Computed values

Formula  Symmetry  Theory  Result
BiAuTe  P3m1, trigonal  r2SCAN+rVV10  cell volume (Z = 1) 80.34 Å³
In<sub>4</sub>NAs<sub>2</sub>Sb  Pmm2, orthorhombic  PBEsol  cell volume (Z = 1) 206.5 Å³
C<sub>11</sub>H<sub>9</sub>NO<sub>2</sub>  P-1, triclinic  r2SCAN+rVV10  cell volume (Z = 2) 420.9 Å³; volume per atom 9.150 Å³
TaNb<sub>3</sub>P<sub>2</sub>N<sub>2</sub>  Cm, monoclinic  PET-OMAD-S (machine-learned potential)  cell volume 212.6 Å³; number of formula units Z 2
HgZn4SeS2Te2  R3m  Stillinger-Weber (force field)  cell volume (hexagonal axes, 30 atoms) 740.9 Å³; volume per atom 24.70 Å³
Rb<sub>2</sub>PdTe<sub>2</sub>  Immm, orthorhombic  PET-OMAD-S (machine-learned potential)  cell volume (Z = 2) 342.8 Å³
La<sub>6</sub>AgIn<sub>5</sub>  Cmmm, orthorhombic  r2SCAN  cell volume 736.8 Å³; number of atoms in the cell 24; volume per atom 30.70 Å³
3R-AgGaO<sub>2</sub>  -  rMS-RPBEl  cell volume (hexagonal axes) 148.5 Å³; number of formula units Z 3